Computed values

With PET-OMat-S (machine-learned potential), we obtain for rhombohedral As3GaIn3Sb [R3m] (remark: without LO-TO splitting) a highest zone-center phonon of 233 cm-1. With r2SCAN+rVV10, we obtain for SiO2 (100) [I-42d] on top of pyrochlore Gd2Ti2O7 (110) a shortest distance across of 1.59 Å. Calculations on a (0001)-oriented film of Co (ca. 15 Å thick) with HSE06 hybrid DFT yield a density of states within about 0.2 eV of the Fermi level of 0.242 states/eV per atom, a spin polarisation near the Fermi level of -14.45 % and a largest spin moment on one atom of 2.139 μB. With r2SCAN meta-GGA, we obtain for Li3TaO4 [P2/c] (at 300 K) a cubic forces at classical thermal displacements percent of harmonic of 16, a four phonon percent of heat carrying phonons scattering of 8 and a tunnelling percent of conductivity of 26. Calculations on rhombohedral I2Mg2Se [R-3m] with HSE06+D3 yield an electron effective mass of 0.42 m_e. With r2SCAN meta-GGA, we obtain for tetragonal BaHf2O7Zn2 [I4/mmm] a shear modulus of 71.5 GPa, a Young's modulus of 188 GPa, a Poisson ratio of 0.31, a density of 8.01 g/cm³, a hydrostatic bulk modulus of 162 GPa and a universal anisotropy index of 0.54. With r2SCAN meta-GGA, we obtain for orthorhombic V5W3 [Cmmm] a states at Fermi level with spin-orbit coupling of 1.11 per eV per atom and a cohesive energy with spin-orbit coupling of 5.79 eV/atom. Calculations on orthorhombic GaInSnY [Pmmm] with r2SCAN meta-GGA yield an electrons per atom (filled shells, Y 4d) of 2.3, a band centre from the Fermi level (filled shells, Y 4d) of -2.59 eV, an electrons per atom (filled shells, In 5s) of 1.1, a band centre from the Fermi level (filled shells, In 5s) of -5.60 eV, an electrons per atom (filled shells, In 5p) of 1.9 and a band centre from the Fermi level (filled shells, In 5p) of -3.58 eV. Calculations on Va_Ba in monoclinic BaMg3N4Ti [Cm] with r2SCAN with HSE06 band edges yield a zero phonon line (electron capture at charge -1) of 2.42 eV, a relaxation energy (electron capture at charge -1) of 0.50 eV, a mean phonon energy (electron capture at charge -1) of 58 meV, a lower bound on the Huang Rhys factor (electron capture at charge -1) of 8.7, a classical barrier to nonradiative capture (electron capture at charge -1) of 1.82 eV and an emission peak if radiative (electron capture at charge -1) of 1.92 eV. With r2SCAN meta-GGA, we obtain for tetragonal Ge2OSc4 [I4/mmm] a magnetic moment of 0.23 μB/atom. With r2SCAN meta-GGA, we obtain for MoPd2Pt [I4/mmm] a colour CIELAB (L*) of 85, a colour CIELAB (a*) of 2, a colour CIELAB (b*) of -3 and a colour CIELAB (C*) of 3. Calculations on hexagonal BeSiZr [P63/mmc] with r2SCAN meta-GGA yield a mean Bader charge (Zr) of 1.50 e, a mean Bader charge (Be) of 1.23 e and a mean Bader charge (Si) of -2.72 e. With r2SCAN meta-GGA, we obtain for tetragonal Au2Ge2La [P4/nmm] an electrons per atom (filled shells, La 5d) of 2.1, a band centre from the Fermi level (filled shells, La 5d) of -2.73 eV, an electrons per atom (filled shells, La 4f) of 0.2, a band centre from the Fermi level (filled shells, La 4f) of -1.89 eV, an electrons per atom (filled shells, Au 5d) of 9.5 and a band centre from the Fermi level (filled shells, Au 5d) of -5.37 eV. Calculations on rhombohedral Al4CeGe2Pt [R-3m] with r2SCAN meta-GGA yield a states at Fermi level with spin-orbit coupling of 0.29 per eV per atom. With r2SCAN meta-GGA, we obtain for orthorhombic CaO4Sc2 [Cmcm] an electron effective mass of 0.90 m_e. Calculations on tetragonal Co2RuTa [P4/mmm] (-1.2% [100] uniaxial strain) with PET-OMAD-S (machine-learned potential) yield a lowest optical phonon at the zone centre (negative if imaginary) of 146.3 cm⁻¹. Calculations on monoclinic Cl6CoCsRh [C2] with r2SCAN+U+rVV10 yield a mean Bader basin volume (Cs) of 38.4 Å³, a mean Bader basin volume (Co) of 10.5 Å³, a mean Bader basin volume (Rh) of 13.2 Å³ and a mean Bader basin volume (Cl) of 28.3 Å³. With HSE06+BSE, we obtain for cubic AlBa2NbO6 [Fm-3m] ((111) biaxial strain, ε = +1%) a binding energy of the lowest direct exciton of 0.757 eV and a refractive index at 589 nm with excitons of 2.253. Calculations on barytocalcite BaC2CaO6 with an estimate of Ce³⁺'s light (r2SCAN+U ΔSCF and a learned potential's force constants, scaled to measurement) yield an estimated energy of Ce³⁺'s 5d-4f emission of 3.35 eV. With r2SCAN with HSE06 band edges, we obtain for S on Zn's site in CdZnS2 [Pna21] a transition level above valence band (+2/+1) of 0.34 eV, a transition level below conduction band (+2/+1) of 2.34 eV, a transition level above valence band (+1/0) of 0.76 eV, a transition level below conduction band (+1/0) of 1.92 eV, a transition level above valence band (0/-1) of 1.91 eV and a transition level below conduction band (0/-1) of 0.78 eV. Calculations on TlTc2O8 [P-1] with r2SCAN+rVV10 yield a density of 4.89 g/cm³, an energy above competing phases of 20 meV/atom and a cohesive energy of 4.85 eV/atom. Calculations on Sr3Al2O6 [R3c] with HSE06 hybrid DFT yield a volume of 15.3 Å³/atom. Calculations on trigonal AuBa2Cu5La2 [P-3m1] (compare: mixture) with DFT (PBEsol) yield a volume in PBEsol of 25.87 Å³ per atom and a formation energy in PBEsol of -0.222 eV per atom. With DFT (PBEsol), we obtain for cubic MgOSe [P213] (remark: doubtful: two programs disagree under PBEsol) an energy of mixing from MgO2 and MgSe2 in the Pa-3 structure of -16.77 meV/atom. Calculations on Rb2Pb2AsP [P3m1] with r2SCAN+rVV10 shifted to the HSE06 gap yield a refractive index at 589 nm (across c) of 4.24 and a refractive index at 589 nm (along c) of 2.97. Calculations on rhombohedral BiFe2InO6 [R3] (at a temperature of 600 K) with r2SCAN+U yield a median free path (heat carriers) of 28 nm, a median speed (heat carriers) of 2.8 km/s and a median lifetime (heat carriers) of 8.8 ps. Calculations on monoclinic Ga2Ge5La5 [C2/m] with r2SCAN meta-GGA yield an absorption of a small sphere in water (400 to 700 nm) of 15 μm²/μm³ and an absorption of a small sphere in water (700 to 1350 nm) of 5.0 μm²/μm³. With r2SCAN meta-GGA, we obtain for monoclinic FLaMoO4 [P21/c] an electron mass (at 7° from [10−1]) of 2.9 m_e, an electron mass (at 8° from [101]) of 3.0 m_e and an electron mass (along b) of 39 m_e. With r2SCAN+U, we obtain for rhombohedral NiO3Pr a colour CIELAB (L*) of 47, a colour CIELAB (a*) of 8, a colour CIELAB (b*) of 7 and a colour CIELAB (C*) of 11. With r2SCAN+rVV10, we obtain for rhombohedral Cl6IrTl [R-3m] an energy above hull of 113 meV/atom, a cohesive energy of 3.01 eV/atom, a density of 4.22 g/cm³ and a formation energy with spin-orbit coupling of -0.779 eV/atom. Calculations on H_i in orthorhombic AlAs3Sr3 [Cmce] (in the growth environment that most promotes this defect) with r2SCAN+rVV10 with HSE06 band edges yield a formation energy with Fermi level at valence band top (charge +1) of 0.41 eV and a formation energy with Fermi level at valence band top (charge -1) of 2.47 eV. With RPBE, we obtain for the (111) surface of L12 TiCo3 [Pm-3m] (slab: large) an adsorption energy of N by RPBE of -1.16 eV.